Simulation summary

SevenNet-0 (machine-learned potential) run on Ti2CO (P-3m1) finished: lowest optical phonon at the zone centre (negative if imaginary) = 72.54 cm⁻¹
r²SCAN run on MnRh₃Al₂ (No. 123) finished: resistivity times mean free path along worst axis = 48.1 ×10⁻¹⁶ Ω m²
HSE run on anatase (TiO₂), Y substituting for Ti (remark: the host may rearrange around Y_Ti(+1)) finished: transition level above valence band (+1/0) = 0.85 eV, transition level below conduction band (+1/0) = 2.79 eV
r²SCAN run on Ti₄NbN₂ (No. 166) finished: volume = 13 Å³ per atom